Computed values

rhombohedral CoIr3Sb4Se4 in R3, No. 146 / SevenNet-0 (machine-learned potential) (remark: without LO-TO splitting) / highest phonon wavenumber at q = 0 (without LO–TO splitting) 185 1/cm
CaCr2O4 in Pmmn / r2SCAN+U (remark: without LO-TO splitting) / highest phonon wavenumber at q = 0 (without LO–TO splitting) 678 1/cm
tetragonal Ba2Lu2O5 in P4/mmm, No. 123, -3% biaxial strain in the (001) plane / r2SCAN+D4 (remark: without LO-TO splitting) / highest phonon wavenumber at q = 0 (without LO–TO splitting) 703 1/cm
orthorhombic WCu4Al in Cmmm, No. 65 / MACE-MPA-0 (machine-learned potential) (remark: without LO-TO splitting) / highest phonon wavenumber at q = 0 (without LO–TO splitting) 310 1/cm